Computed values

## PbCdO3 (Pnma)
r2SCAN + spin-orbit coupling results
remark: The undoped crystal's own electrons and holes change the coefficient by 10 μV/K or more up to 10¹⁹ per cm³ at 300 K, up to 10²⁰ at 600 K and up to 10²¹ at 900 K, and the second set's often at heavier doping and lower temperature too. Those values, of which some even have their sign reversed, hang on the gap, and on giving electrons and holes the same relaxation time. r2SCAN usually makes a gap too narrow
intrinsic Seebeck coefficient at 900 K with DOS scattering: -65 uV/K